According to MACE-MPA-0 (machine-learned potential), monoclinic Cs2U2O6BrCl [Pm] has a cell volume (12 atoms) of 298.3 Å³.
According to MACE-MPA-0 (machine-learned potential), orthorhombic Co2NiRuSi8 [Pmm2] has a cell volume (12 atoms) of 163.5 Å³.
At the r²SCAN+rVV10 level, cubic KCaH3 [Pm-3m] shows a cell volume of 87.15 Å³, a number of formula units Z of 1 and a volume per atom of 17.43 Å³.
According to B3LYP, spinel MnV2O4 has a cell volume (56 atoms) of 631.1 Å³.
According to r²SCAN+rVV10, ScAl3C2O2 [P3m1] has a cell volume of 91.84 Å³ and a number of atoms in the cell of 8.
At the r²SCAN level, CuAu3 [Pm-3m] shows a cell volume (Z = 1) of 64.48 Å³.
At the r²SCAN level, orthorhombic CaZn2 [Imma] shows a cell volume of 247.2 Å³, a number of formula units Z of 4 and a volume per atom of 20.60 Å³.
At the r²SCAN+D3(BJ) level, MgGeAs2 [Pna21] shows a cell volume of 389.5 Å³ and a number of formula units Z of 4.
At the GGA-PBEsol level, tetragonal HfZrGe2As2 [P4mm] shows a cell volume of 109.2 Å³ and a number of formula units Z of 1.
At the GGA-PBEsol level, rhombohedral MgPb5ZnTe7 [R3m] shows a cell volume (hexagonal axes, 42 atoms) of 1670 Å³.
According to GGA-PBE, rutile WO2 has a cell volume (Z = 2) of 67.77 Å³ and a volume per atom of 11.29 Å³.
At the GGA-PBEsol level, hexagonal NbP [P-6m2] shows a cell volume (Z = 1) of 31.13 Å³ and a volume per atom of 15.56 Å³.